Calculated properties

Crystal	Symmetry	Method	Remark	Result
ScBS3	I-4m2	DFT (PBEsol)	-	unit cell volume 169.4 Å³; number of formula units Z 2
ScSF	C2/m	r2SCAN+D4	-	unit cell volume 422.9 Å³; number of formula units Z 8
CuSi2N3	Imm2	r2SCAN meta-GGA	-	unit cell volume (12 atoms) 116.6 Å³
CsNa2As	Fm-3m	PBEsol+D3	-	unit cell volume 446.2 Å³; number of atoms in the cell 16
Hf4GaAsN2	P-6m2	PET-OMAD-S (machine-learned potential)	-	unit cell volume 120.8 Å³; number of formula units Z 1
Sc4In2Al3GaN10	Cm	DFT (PBEsol)	-	unit cell volume 417.0 Å³; number of formula units Z 2
Mn3FeV2Al2	Fmmm	MACE-MPA-0 (machine-learned potential)	-	unit cell volume (32 atoms) 390.7 Å³
La3Au3Bi2SbH3	R3	rMS-RPBEl	-	unit cell volume (hexagonal axes) 775.1 Å³; number of atoms in the cell 36; volume per atom 21.53 Å³
Ba3Sr	Fm-3m	SevenNet-l3i5 (machine-learned potential)	-	unit cell volume (16 atoms) 1006 Å³
Li2BeCl4	Ama2	DFT (PBE)	-	unit cell volume (Z = 4) 604.0 Å³
Mg2AuAg	Fm-3m	SevenNet-l3i5 (machine-learned potential)	-	unit cell volume 290.4 Å³; number of atoms in the cell 16
W2Al	P4_2/mnm	MACE-MPA-0 (machine-learned potential)	-	unit cell volume (Z = 10) 458.8 Å³
TlPb2BiO4	Cmm2	r2SCAN+rVV10	-	unit cell volume 317.9 Å³; number of atoms in the cell 16
MgIn3	Pm-3m	DFT (PBEsol)	-	unit cell volume (Z = 1) 95.53 Å³; volume per atom 23.88 Å³
HfNbVMoO6	R3	DFT (PBEsol)	doubtful	unit cell volume (hexagonal axes) 336.8 Å³; number of atoms in the cell 30
CsKAgInBr6	F-43m	SevenNet-l3i5 (machine-learned potential)	-	unit cell volume (Z = 4) 1389 Å³
ScHICl	Cmc2_1	HSE06+D3	-	unit cell volume (Z = 4) 308.2 Å³
ilmenite-type ZnSnO3	R-3	DFT (PBE)	-	unit cell volume (hexagonal axes) 357.4 Å³; number of formula units Z 6; volume per atom 11.91 Å³
CoNb3S6	P6322	r2SCAN+rVV10	-	unit cell volume (20 atoms) 344.0 Å³; volume per atom 17.20 Å³
Fe2Co2PtNi	Amm2	DFT (PBEsol)	-	unit cell volume (Z = 2) 139.0 Å³
honeycomb Na2IrO3	-	r2SCAN+rVV10	-	unit cell volume (Z = 4) 266.6 Å³
LiCrPBr	P3m1	DFT (PBEsol)	-	unit cell volume (Z = 1) 69.46 Å³
Mg2PtSn	P6_3/mmc	AM05	-	unit cell volume (Z = 2) 157.1 Å³
Mg3YTe4	Cmmm	rMS-RPBEl	-	unit cell volume (Z = 2) 448.5 Å³
rock-salt GaAs	-	r2SCAN meta-GGA	-	unit cell volume (Z = 4) 151.1 Å³; volume per atom 18.89 Å³
FeNi	I41/amd	r2SCAN meta-GGA	-	unit cell volume (Z = 4) 90.16 Å³
Sn3Pb3C4Ge2	Cm	DFT (PBEsol)	-	unit cell volume (24 atoms) 499.2 Å³
Sc3InN4	C2/m	DFT (PBEsol)	-	unit cell volume 368.4 Å³; number of atoms in the cell 32
ZrSiO4	P-42_1m	r2SCAN+D3(BJ)-ATM	-	unit cell volume 121.5 Å³; number of atoms in the cell 12
Ti2PtSiGe	Pmc2_1	PET-MAD-S 1.6 (machine-learned potential)	-	unit cell volume (Z = 2) 153.1 Å³; volume per atom 15.31 Å³
Li2VHO2	P-3m1	r2SCAN meta-GGA	-	unit cell volume (Z = 1) 51.78 Å³; volume per atom 8.630 Å³
CeTeF	P6_3/mmc	SevenNet-l3i5 (machine-learned potential)	-	unit cell volume 136.1 Å³; number of formula units Z 2